Calculated properties

Rb3AgO (Pm-3m) by hybrid DFT (HSE06) -> magnetic moment 0.00 μB per formula unit
YCrSb3 (Pbcm) by DFT (r2SCAN) -> magnetic moment per formula unit 0.00 μB
dititanium oxide (Ti2O) (R3) by DFT (r2SCAN) -> magnetic moment 0.00 μB/formula unit
YRu4P12 (Im-3) by DFT (r2SCAN) -> total magnetic moment 0.00 μB/formula unit
Sc7BCl12 (R3) by DFT (r2SCAN) -> magnetic moment 0.00 μB/formula unit
CBi2 (P2/m) by HSE06+D3 -> total magnetic moment per formula unit 0.00 μB
TaNS (P3m1) by r2SCAN+rVV10 -> net moment 0.00 μB/formula unit
YOs2Si2 (I4/mmm) by DFT (r2SCAN) -> magnetic moment 0.00 μB/formula unit
KGeClF2 (P21/m) by DFT (PBE) -> net magnetic moment 0.00 μB per formula unit
Sr2CrZrO6 (I4/m) by hybrid DFT (HSE06) -> total magnetic moment per formula unit 0.00 μ_B
NaPd3O6 (C2/m) by DFT (r2SCAN) -> total magnetic moment per formula unit 0.00 μ_B
Ge4As3P5 (Cm) by optB86b-vdW -> total magnetic moment 0.00 μB/formula unit
Nb5V2Ni6 (R-3m) by DFT (PBE) -> magnetic moment per formula unit 0.00 μB
BaBeNpN3 (Cmcm) by DFT (r2SCAN) -> net magnetic moment 2.00 μB per formula unit
Hf5Mn4Cu (P4/mmm) by DFT-LDA (remark: other calculations of this phase find no net moment) -> total magnetic moment per formula unit 1.31 μB
Cs3Sc2ZrTe6 (C2/m) by r2SCAN+rVV10 -> total magnetic moment per formula unit 0.38 μ_B